DFT results

* intermetallic Ni14IrPt (Amm2, orthorhombic): r2SCAN meta-GGA mean Bader basin volume (Ni) 10.6 Å³, mean Bader basin volume (Ir) 15.4 Å³, mean Bader basin volume (Pt) 15.6 Å³
* intermetallic ScIrGa4 (Cmcm, orthorhombic): r2SCAN meta-GGA mean Bader basin volume (Sc) 12.0 Å³, mean Bader basin volume (Ir) 22.7 Å³, mean Bader basin volume (Ga) 16.8 Å³
* yttrium niobium boride (YNbB4) (Immm, orthorhombic): r2SCAN meta-GGA mean Bader basin volume (Y) 11.8 Å³, mean Bader basin volume (Nb) 13.2 Å³, mean Bader basin volume (B) 9.4 Å³
* intermetallic Ag2Ga4Al3 (P-1, triclinic): r2SCAN meta-GGA mean Bader basin volume (Ag) 20.9 Å³, mean Bader basin volume (Ga) 19.1 Å³, mean Bader basin volume (Al) 13.1 Å³
* sodium erbium oxide (NaErO2) (C2/c, monoclinic): r2SCAN meta-GGA mean Bader basin volume (Na) 8.1 Å³, mean Bader basin volume (Er) 12.8 Å³, mean Bader basin volume (O) 15.8 Å³
* intermetallic Y3Ni4Zn2 (C2/m, monoclinic): r2SCAN meta-GGA mean Bader basin volume (Y) 16.3 Å³, mean Bader basin volume (Ni) 18.5 Å³, mean Bader basin volume (Zn) 17.3 Å³
* intermetallic CaIr3Ga2 (P6/mmm, hexagonal): r2SCAN meta-GGA mean Bader basin volume (Ca) 13.4 Å³, mean Bader basin volume (Ir) 21.9 Å³, mean Bader basin volume (Ga) 12.1 Å³
* zirconium rhodium germanide (ZrRhGe2) (Pbam, orthorhombic): r2SCAN meta-GGA mean Bader basin volume (Zr) 14.3 Å³, mean Bader basin volume (Rh) 17.2 Å³, mean Bader basin volume (Ge) 17.1 Å³